hexagonal TiBi [P6₃/mmc], initial symmetry P63/mmc
functional: hybrid DFT (HSE06)
remark: doubtful: it includes the strain energy of another functional's geometry
formation enthalpy: -0.1 eV atom⁻¹

rhombohedral Ba₂PdCu [R3m]
functional: r²SCAN+rVV10
formation enthalpy: -0.3 eV atom⁻¹